Computed values

Crystal; Space group; Functional; Remark; Result
AgBr₆LiU; Pnn2; r²SCAN+U shifted to the HSE06 gap; -; "theoretical absorption edge offset above Eg 0.09 eV; lowest photon energy with direct absorption coefficient α_dir ≥ 10 μm⁻¹ 4.00 eV; α at 589 nm (direct transitions only) 0.00 per μm; ideal solar cell efficiency for a 0.5 μm thick absorber with direct absorption only 7.6 %"
Cs2NaTlSb2; Ibam; r²SCAN shifted to the HSE06 gap with spin–orbit coupling; -; "theoretical absorption edge offset above Eg 0.49 eV; lowest photon energy with direct absorption coefficient α_dir ≥ 10 μm⁻¹ 1.50 eV; α at 589 nm (direct transitions only) 30 per μm; ideal solar cell efficiency for a 0.5 μm thick absorber with direct absorption only 11.7 %"
KTlCdSe2; C2/m; r²SCAN+rVV10 shifted to the HSE06 gap; -; "theoretical absorption edge offset above Eg 0.36 eV; lowest photon energy with direct absorption coefficient α_dir ≥ 10 μm⁻¹ 2.94 eV; α at 589 nm (direct transitions only) 0.00 per μm; ideal solar cell efficiency for a 0.5 μm thick absorber with direct absorption only 13.7 %"
Co₂O₁₂S₃; R-3c; r²SCAN+U shifted to the HSE06 gap; -; "theoretical absorption edge offset above Eg 0.03 eV; lowest photon energy with direct absorption coefficient α_dir ≥ 10 μm⁻¹ 2.45 eV; α at 589 nm (direct transitions only) 0.00 per μm; ideal solar cell efficiency for a 0.5 μm thick absorber with direct absorption only 18.1 %"
Co₄LiSb₄V₃; I-42m; r²SCAN shifted to the HSE06 gap; -; "theoretical absorption edge offset above Eg 0.41 eV; lowest photon energy with direct absorption coefficient α_dir ≥ 10 μm⁻¹ 1.88 eV; α at 589 nm (direct transitions only) 40 per μm; ideal solar cell efficiency for a 0.5 μm thick absorber with direct absorption only 20.3 %"
Br₄In₃Rb; Cmmm; r²SCAN+rVV10 shifted to the HSE06 gap; -; "theoretical absorption edge offset above Eg 0.06 eV; lowest photon energy with direct absorption coefficient α_dir ≥ 10 μm⁻¹ 3.06 eV; α at 589 nm (direct transitions only) 1.0 per μm; ideal solar cell efficiency for a 0.5 μm thick absorber with direct absorption only 19.2 %"
Li₄S₈Ti₃; R-3m; r²SCAN shifted to the HSE06 gap; -; "theoretical absorption edge offset above Eg 0.00 eV; lowest photon energy with direct absorption coefficient α_dir ≥ 10 μm⁻¹ 1.18 eV; α at 589 nm (direct transitions only) 11 per μm; ideal solar cell efficiency for a 0.5 μm thick absorber with direct absorption only 31.5 %"
AgPuRbS₃; P2₁/m; r²SCAN+rVV10 shifted to the HSE06 gap; -; "theoretical absorption edge offset above Eg 0.10 eV; α at 589 nm (direct transitions only) 13 per μm; ideal solar cell efficiency for a 0.5 μm thick absorber with direct absorption only 27.5 %"
Ba₃GeO; Imma; r²SCAN+rVV10 shifted to the HSE06 gap; -; "theoretical absorption edge offset above Eg 0.11 eV; lowest photon energy with direct absorption coefficient α_dir ≥ 10 μm⁻¹ 1.10 eV; α at 589 nm (direct transitions only) 47 per μm; ideal solar cell efficiency for a 0.5 μm thick absorber with direct absorption only 5.6 %"
NiO₄V; Imma; r²SCAN+U shifted to the HSE06 gap; -; "theoretical absorption edge offset above Eg 0.43 eV; lowest photon energy with direct absorption coefficient α_dir ≥ 10 μm⁻¹ 2.55 eV; α at 589 nm (direct transitions only) 0.50 per μm; ideal solar cell efficiency for a 0.5 μm thick absorber with direct absorption only 14.9 %"
KSr2AcS4; P2/m; r²SCAN+rVV10 shifted to the HSE06 gap; -; "theoretical absorption edge offset above Eg 0.81 eV; lowest photon energy with direct absorption coefficient α_dir ≥ 10 μm⁻¹ 3.84 eV; α at 589 nm (direct transitions only) 0.00 per μm; ideal solar cell efficiency for a 0.5 μm thick absorber with direct absorption only 2.9 %"
Cs₃PuS₈Tb₃; R-3m; r²SCAN+rVV10 shifted to the HSE06 gap; 4f levels left out; "theoretical absorption edge offset above Eg 0.20 eV; lowest photon energy with direct absorption coefficient α_dir ≥ 10 μm⁻¹ 3.98 eV; α at 589 nm (direct transitions only) 0.15 per μm; ideal solar cell efficiency for a 0.5 μm thick absorber with direct absorption only 17.1 %"